Calculated properties

At the hybrid DFT (HSE06) level, a vacancy–aluminum defect pair (Va(O)–Al(Zr)) in hafnium zirconate in Pc (ordered alloy) shows a metastable ε(3-/2-) − Ev of 5.28 eV and a metastable Ec − ε(3-/2-) of 0.30 eV.
According to DFT (r2SCAN), orthorhombic Cu3ZrS4 in Amm2 has an E_f of -0.81 eV per atom.